Computed values

formula & symmetry & functional & relative change in resistivity for a tenfold reduction in the assumed scattering rate [%] & κ_e(600 K) from paramagnetic DMFT [W/mK] \\
\hline
DyTiFe5Co6 & Imm2 & r2SCAN+DMFT at 600 K with a fixed double counting & 7 & 14.9 \\